Computed values

Task: estimate the r2SCAN result for MgPb2SnSe4 (Cmmm).
Answer: conventional cell volume (16 atoms) 432.1 Å³ and volume per atom 27.01 Å³

Task: estimate the HSEsol result for InZn intermetallic (I4_1/amd).
Answer: conventional cell volume (8 atoms) 158.2 Å³

Q: What does r2SCAN give for CeO2Sb2UZn2 (P4mm)?
A: The volume of the unit cell is 165.0 Å³, the number of formula units Z is 1 and the volume per atom is 20.62 Å³.

Task: estimate the PET-MAD-S 1.6 (machine-learned potential) result for the titanium rhodium germanide TiRhGe (P-62m).
Answer: volume of the unit cell 135.6 Å³ and number of formula units Z 3